crystal, space group, method, remark, result
CrIrPt2, "P4/mmm, No. 123", r2SCAN, -, unit cell volume (Z = 1) 57.64 Å³; volume per atom 14.41 Å³
MgZnO2, C2/m, LDA, -, cell volume (32 atoms) 383.6 Å³; volume per atom 11.99 Å³
PtAuBi2, "P-3m1, No. 164", rMS-RPBEl, -, unit cell volume 96.83 Å³; number of formula units Z 1
In3GaN3Sb, P3m1, GFN1-xTB (tight binding), doubtful: this method may have relaxed the cell to another structure than the given one, cell volume V 137.9 Å³; number of formula units Z 1
cadmium peroxide (CdO2), "P4_2/mnm, No. 136", r2SCAN, -, volume of the unit cell (Z = 2) 77.28 Å³
Ca2PtIn3, "P6_3/mmc, No. 194", r2SCAN, -, cell volume V (Z = 2) 281.6 Å³; volume per atom 23.47 Å³
ZnInPO, "Pmc2_1, No. 26", PBEsol, -, conventional cell volume 140.7 Å³; number of atoms in the cell 8
Ru9Rh, "P-6m2, No. 187", PBEsol, -, unit cell volume (Z = 1) 133.3 Å³; volume per atom 13.33 Å³
ZrTiH2, "Pmmm, No. 47", PBEsol, -, unit cell volume 44.91 Å³; number of formula units Z 1
ZnSbO3F, Cm, r2SCAN+rVV10, -, cell volume V (Z = 6) 407.5 Å³; volume per atom 11.32 Å³
Y2ScInN4, Pmm2, MACE-MPA-0 (machine-learned potential), -, cell volume 217.4 Å³; number of formula units Z 2; volume per atom 13.59 Å³
Hf2FeSi, Cmcm, r2SCAN, -, cell volume V (Z = 4) 262.8 Å³